* Cr2HfN (Cmmm, no. 65): PBEsol+DMFT γel 15.576 mJ/(mol K²)